FeCo4Ga [P3m1] was studied in r2SCAN, harmonic, where its band-edge frequency ratio f_upper/f_lower of the first phononic bandgap calculated with r2SCAN (1 if no gap exists) equals 1, its r2SCAN-calculated energy of zero-point motion equals 38.4 meV atom⁻¹, its harmonic vibrational entropy at 298 K from r2SCAN equals 163.2 J/(mol K) and its harmonic vibrational heat capacity per unit volume at 298 K calculated with r2SCAN equals 3.316 MJ/(m³·K).

Ga5InN6 [P-4m2, No. 115] was studied in r2SCAN, harmonic, where its band-edge frequency ratio f_upper/f_lower of the first phononic bandgap calculated with r2SCAN (1 if no gap exists) equals 1.52, its r2SCAN-calculated energy of zero-point motion equals 75.2 meV atom⁻¹ and its harmonic vibrational entropy at 298 K from r2SCAN equals 205 J/(mol K).

Within r2SCAN, harmonic, MgBaO2 [P3121, No. 152] is found to have a band-edge frequency ratio f_upper/f_lower of the first phononic bandgap calculated with r2SCAN (1 if no gap exists) of 1.28, a r2SCAN-calculated energy of zero-point motion of 54.9 meV atom⁻¹ and a harmonic vibrational entropy at 298 K from r2SCAN of 97.6 J/(mol K).

Sc3GeN2 [P63/mmc, No. 194] (at: M) was studied in r2SCAN, harmonic, where its band-edge frequency ratio f_upper/f_lower of the first phononic bandgap calculated with r2SCAN (1 if no gap exists) equals 1.1, its r2SCAN-calculated energy of zero-point motion equals 58.8 meV atom⁻¹, its harmonic vibrational entropy at 298 K from r2SCAN equals 123.6 J/(mol K) and its softest M-point phonon frequency from the r2SCAN meta-GGA (imaginary given as negative) equals 68 cm-1.

Sn3NiY3 [Imm2, No. 44] (element: Sn) was studied in r2SCAN+rVV10, harmonic, where its band-edge frequency ratio f_upper/f_lower of the first phononic bandgap calculated with r2SCAN (1 if no gap exists) equals 1.11, its r2SCAN-calculated energy of zero-point motion equals 23.1 meV atom⁻¹, its harmonic vibrational entropy at 298 K from r2SCAN equals 284.9 J/(mol K), its tin phonon band centre ω_av (r2SCAN) equals 118 cm-1, its average force constant of the Sn atoms from the r2SCAN meta-GGA equals 119 N/m and its single-axis r.m.s. atomic displacement √⟨u²⟩ of Sn at T = 0 K (r2SCAN meta-GGA) equals 0.0391 Å.

GaIn3Sb4 [P-43m, No. 215] was studied in r2SCAN+rVV10, harmonic, where its band-edge frequency ratio f_upper/f_lower of the first phononic bandgap calculated with r2SCAN (1 if no gap exists) equals 1, its r2SCAN-calculated energy of zero-point motion equals 23.1 meV atom⁻¹ and its harmonic vibrational entropy at 298 K from r2SCAN equals 338.4 J/(mol K).

Within r2SCAN, harmonic, double perovskite WZnSr2O6 [P21/c, No. 14] is found to have a band-edge frequency ratio f_upper/f_lower of the first phononic bandgap calculated with r2SCAN (1 if no gap exists) of 1.09, a r2SCAN-calculated energy of zero-point motion of 57.6 meV atom⁻¹ and a harmonic vibrational entropy at 298 K from r2SCAN of 237 J/(mol K).

Within r2SCAN+rVV10, harmonic, W7RuS16 [Cm, No. 8] (remark: relaxed again to a volume 8% larger than its try's) is found to have a band-edge frequency ratio f_upper/f_lower of the first phononic bandgap calculated with r2SCAN (1 if no gap exists) of 1.18, a r2SCAN-calculated energy of zero-point motion of 51.8 meV atom⁻¹ and a harmonic vibrational entropy at 298 K from r2SCAN of 547 J/(mol K).

Al3Ca3SrSi5 [P3m1, No. 156] was studied in r2SCAN, harmonic, where its band-edge frequency ratio f_upper/f_lower of the first phononic bandgap calculated with r2SCAN (1 if no gap exists) equals 1, its r2SCAN-calculated energy of zero-point motion equals 39.9 meV atom⁻¹ and its harmonic vibrational entropy at 298 K from r2SCAN equals 347 J/(mol K).

Ti2ZnN [P63/mmc] was studied in r2SCAN+rVV10, harmonic, where its band-edge frequency ratio f_upper/f_lower of the first phononic bandgap calculated with r2SCAN (1 if no gap exists) equals 1.06, its r2SCAN-calculated energy of zero-point motion equals 57.7 meV atom⁻¹ and its harmonic vibrational entropy at 298 K from r2SCAN equals 89.6 J/(mol K).

ScV2Al4 [I4/mmm] was studied in r2SCAN, harmonic, where its band-edge frequency ratio f_upper/f_lower of the first phononic bandgap calculated with r2SCAN (1 if no gap exists) equals 1.03, its r2SCAN-calculated energy of zero-point motion equals 47.3 meV atom⁻¹ and its harmonic vibrational entropy at 298 K from r2SCAN equals 161.0 J/(mol K).

Ni2VAl [Fm-3m] was studied in r2SCAN, harmonic, where its band-edge frequency ratio f_upper/f_lower of the first phononic bandgap calculated with r2SCAN (1 if no gap exists) equals 1.11, its r2SCAN-calculated energy of zero-point motion equals 36.6 meV atom⁻¹ and its harmonic vibrational entropy at 298 K from r2SCAN equals 124.4 J/(mol K).

Within r2SCAN, harmonic, Sr23SiO24 [Pm, No. 6] is found to have a band-edge frequency ratio f_upper/f_lower of the first phononic bandgap calculated with r2SCAN (1 if no gap exists) of 1.06, a r2SCAN-calculated energy of zero-point motion of 42.6 meV atom⁻¹ and a harmonic vibrational entropy at 298 K from r2SCAN of 1315 J/(mol K).

Within r2SCAN, harmonic, monoclinic AlGaO3 is found to have a band-edge frequency ratio f_upper/f_lower of the first phononic bandgap calculated with r2SCAN (1 if no gap exists) of 1.06, a r2SCAN-calculated energy of zero-point motion of 82.9 meV atom⁻¹ and a harmonic vibrational entropy at 298 K from r2SCAN of 71.0 J/(mol K).

Within r2SCAN, harmonic, Hf2Ba3O7 [I4/mmm, No. 139] is found to have a band-edge frequency ratio f_upper/f_lower of the first phononic bandgap calculated with r2SCAN (1 if no gap exists) of 1.03, a r2SCAN-calculated energy of zero-point motion of 49.1 meV atom⁻¹ and a harmonic vibrational entropy at 298 K from r2SCAN of 324 J/(mol K).

Within r2SCAN, harmonic, NiZr5Sb3 [P63/mcm, No. 193] is found to have a band-edge frequency ratio f_upper/f_lower of the first phononic bandgap calculated with r2SCAN (1 if no gap exists) of 1, a r2SCAN-calculated energy of zero-point motion of 27.7 meV atom⁻¹ and a harmonic vibrational entropy at 298 K from r2SCAN of 315.9 J/(mol K).

Pt26Sc5Te10 [I4, No. 79] was studied in r2SCAN, harmonic, where its band-edge frequency ratio f_upper/f_lower of the first phononic bandgap calculated with r2SCAN (1 if no gap exists) equals 1.11, its r2SCAN-calculated energy of zero-point motion equals 24.7 meV atom⁻¹ and its harmonic vibrational entropy at 298 K from r2SCAN equals 1603 J/(mol K).

CrB3 [R-3m] (element: Cr) was studied in r2SCAN, harmonic, where its band-edge frequency ratio f_upper/f_lower of the first phononic bandgap calculated with r2SCAN (1 if no gap exists) equals 1, its r2SCAN-calculated energy of zero-point motion equals 106.8 meV atom⁻¹, its harmonic vibrational entropy at 298 K from r2SCAN equals 35.6 J/(mol K), its chromium phonon band centre ω_av (r2SCAN) equals 310 cm-1, its average force constant of the Cr atoms from the r2SCAN meta-GGA equals 323 N/m and its single-axis r.m.s. atomic displacement √⟨u²⟩ of Cr at T = 0 K (r2SCAN meta-GGA) equals 0.0338 Å.

In4Pd2Sc [P4/mmm, No. 123] (element: Pd, at: M) was studied in r2SCAN, harmonic, where its band-edge frequency ratio f_upper/f_lower of the first phononic bandgap calculated with r2SCAN (1 if no gap exists) equals 1.04, its r2SCAN-calculated energy of zero-point motion equals 22.7 meV atom⁻¹, its harmonic vibrational entropy at 298 K from r2SCAN equals 290.5 J/(mol K), its softest M-point phonon frequency from the r2SCAN meta-GGA (imaginary given as negative) equals 37 cm-1, its palladium phonon band centre ω_av (r2SCAN) equals 103 cm-1 and its average force constant of the Pd atoms from the r2SCAN meta-GGA equals 80 N/m.

Ga5Ni [I4/mcm, No. 140] (element: Ga) was studied in r2SCAN, harmonic, where its band-edge frequency ratio f_upper/f_lower of the first phononic bandgap calculated with r2SCAN (1 if no gap exists) equals 1.06, its r2SCAN-calculated energy of zero-point motion equals 25.8 meV atom⁻¹, its harmonic vibrational entropy at 298 K from r2SCAN equals 226.2 J/(mol K), its gallium phonon band centre ω_av (r2SCAN) equals 132 cm-1, its average force constant of the Ga atoms from the r2SCAN meta-GGA equals 83 N/m and its single-axis r.m.s. atomic displacement √⟨u²⟩ of Ga at T = 0 K (r2SCAN meta-GGA) equals 0.0472 Å.

Cu4Ho3Ge4 [Immm, No. 71] was studied in r2SCAN, harmonic, where its band-edge frequency ratio f_upper/f_lower of the first phononic bandgap calculated with r2SCAN (1 if no gap exists) equals 1, its r2SCAN-calculated energy of zero-point motion equals 26.9 meV atom⁻¹ and its harmonic vibrational entropy at 298 K from r2SCAN equals 400 J/(mol K).

GaNi2Lu2Ge3 [Amm2, No. 38] was studied in r2SCAN, harmonic, where its band-edge frequency ratio f_upper/f_lower of the first phononic bandgap calculated with r2SCAN (1 if no gap exists) equals 1.16, its r2SCAN-calculated energy of zero-point motion equals 28.9 meV atom⁻¹ and its harmonic vibrational entropy at 298 K from r2SCAN equals 289.6 J/(mol K).

Within r2SCAN, harmonic, Re4Al3 [I4/mmm] is found to have a band-edge frequency ratio f_upper/f_lower of the first phononic bandgap calculated with r2SCAN (1 if no gap exists) of 1.12, a r2SCAN-calculated energy of zero-point motion of 43.9 meV atom⁻¹ and a harmonic vibrational entropy at 298 K from r2SCAN of 179.9 J/(mol K).

Pb3In4O12 [P-1] was studied in r2SCAN+rVV10, harmonic, where its band-edge frequency ratio f_upper/f_lower of the first phononic bandgap calculated with r2SCAN (1 if no gap exists) equals 1.01, its r2SCAN-calculated energy of zero-point motion equals 58.7 meV atom⁻¹ and its harmonic vibrational entropy at 298 K from r2SCAN equals 428 J/(mol K).

MgRe2N4 [Pbcn] was studied in r2SCAN, harmonic, where its band-edge frequency ratio f_upper/f_lower of the first phononic bandgap calculated with r2SCAN (1 if no gap exists) equals 1.09, its r2SCAN-calculated energy of zero-point motion equals 85.6 meV atom⁻¹ and its harmonic vibrational entropy at 298 K from r2SCAN equals 99.4 J/(mol K).

Within r2SCAN, harmonic, B21O24N5 [R32, No. 155] (remark: relaxed again to a c axis 10% shorter than its try's) is found to have a band-edge frequency ratio f_upper/f_lower of the first phononic bandgap calculated with r2SCAN (1 if no gap exists) of 1.05, a r2SCAN-calculated energy of zero-point motion of 137.5 meV atom⁻¹ and a harmonic vibrational entropy at 298 K from r2SCAN of 615 J/(mol K).

Within r2SCAN+rVV10, harmonic, PdAs2Te2 [R-3m, No. 166] is found to have a band-edge frequency ratio f_upper/f_lower of the first phononic bandgap calculated with r2SCAN (1 if no gap exists) of 1, a r2SCAN-calculated energy of zero-point motion of 23.5 meV atom⁻¹ and a harmonic vibrational entropy at 298 K from r2SCAN of 200.5 J/(mol K).

Re4Mo3W [Pmm2, No. 25] was studied in r2SCAN, harmonic, where its band-edge frequency ratio f_upper/f_lower of the first phononic bandgap calculated with r2SCAN (1 if no gap exists) equals 1, its r2SCAN-calculated energy of zero-point motion equals 27.5 meV atom⁻¹ and its harmonic vibrational entropy at 298 K from r2SCAN equals 287.2 J/(mol K).

VGaO4 [Cmcm, No. 63] (element: Ga) was studied in r2SCAN, harmonic, where its band-edge frequency ratio f_upper/f_lower of the first phononic bandgap calculated with r2SCAN (1 if no gap exists) equals 1.19, its r2SCAN-calculated energy of zero-point motion equals 77.7 meV atom⁻¹, its harmonic vibrational entropy at 298 K from r2SCAN equals 100.2 J/(mol K), its gallium phonon band centre ω_av (r2SCAN) equals 217 cm-1, its average force constant of the Ga atoms from the r2SCAN meta-GGA equals 239 N/m and its single-axis r.m.s. atomic displacement √⟨u²⟩ of Ga at T = 0 K (r2SCAN meta-GGA) equals 0.0374 Å.

LiSc3O4 [Pm-3m] was studied in r2SCAN, harmonic, where its band-edge frequency ratio f_upper/f_lower of the first phononic bandgap calculated with r2SCAN (1 if no gap exists) equals 1, its r2SCAN-calculated energy of zero-point motion equals 65.3 meV atom⁻¹ and its harmonic vibrational entropy at 298 K from r2SCAN equals 130.4 J/(mol K).

WOs3 [P63/mmc] was studied in r2SCAN, harmonic, where its band-edge frequency ratio f_upper/f_lower of the first phononic bandgap calculated with r2SCAN (1 if no gap exists) equals 1, its r2SCAN-calculated energy of zero-point motion equals 28.7 meV atom⁻¹ and its harmonic vibrational entropy at 298 K from r2SCAN equals 134.0 J/(mol K).

Within r2SCAN, harmonic, ScO [Fm-3m, No. 225] (at: X) is found to have a band-edge frequency ratio f_upper/f_lower of the first phononic bandgap calculated with r2SCAN (1 if no gap exists) of 1.42, a r2SCAN-calculated energy of zero-point motion of 57.5 meV atom⁻¹, a harmonic vibrational entropy at 298 K from r2SCAN of 39.6 J/(mol K) and a lowest phonon frequency at the X point (r2SCAN, imaginary frequencies shown as negative) of 123 cm-1.